{"compound": "orthorhombic Hf3TiIn", "space_group": "Cmcm", "method": "PBEsol+DMFT", "largest long-lived d-shell local moment in the paramagnetic state [Bohr magnetons]": 0.139, "largest instantaneous d-shell magnetic moment [Bohr magnetons]": 1.633}
{"compound": "melt-quenched amorphous La18.18Si18.18O63.64 (at.%)", "system": "Zn incorporated on the La site (ZnLa), mean over sites, Fermi level at the valence band's top, against hcp Zn and double hcp La", "method": "DFT (r2SCAN)", "remark": "the same calculation in HSE06 failed its lab check; a learned potential made the glass", "E_f (q = 0) [eV]": 7.48, "E_f (q = -1) [eV]": 7.98}
{"compound": "orthorhombic SrAu2SiSe4", "space_group": "I222", "system": "(100) facet, 9.8 Å film", "method": "hybrid DFT (HSE06)", "surface electron affinity (EA) [eV]": 3.12}
{"compound": "Na2Gd2MgSi4O12F2", "space_group": "P21/c", "method": "DFT (r2SCAN)", "distance to the convex hull [meV atom⁻¹]": 0.0, "atomization energy per atom [eV atom⁻¹]": 6.14, "theoretical density [g cm⁻³]": 4.34}
{"compound": "hexagonal HfPdGe", "space_group": "P6_3mc", "system": "neutral Pd-on-Ge antisite (PdGe), 36-atom cell", "method": "hybrid DFT (HSE06)", "electronic DOS in a window of about ±0.4 eV centered on the Fermi energy [states/eV per atom]": 0.239}
{"compound": "Sn(100) deposited on Ti-terminated Ti2SC(0001)", "method": "r²SCAN+rVV10", "work of separation [J/m²]": 3.34, "interfacial work of adhesion (bounded above by 2γ of the metal) [J/m²]": 1.19, "Young's contact angle [°]": 0, "interlayer distance at the interface [Å]": 2.30}
{"compound": "tetragonal Cs2UTe4", "space_group": "I4/mmm", "method": "r²SCAN+rVV10", "principal EFG component V_zz at the Cs site [×10²¹ V/m²]": -0.38, "cesium electric field gradient (EFG) asymmetry parameter": 0.00, "Cs NQCC (absolute value) [MHz]": 0.032, "Cs NQR frequency ν_NQR (highest line) [MHz]": 0.007}
{"compound": "monoclinic aluminum tantalate", "space_group": "C2/m", "system": "Ti incorporated on the Ta sublattice (TiTa)", "method": "r²SCAN with HSE06 band edges", "(0/-) level relative to the valence band maximum [eV]": 1.31, "(0/-) level's depth below the conduction band minimum [eV]": 4.44}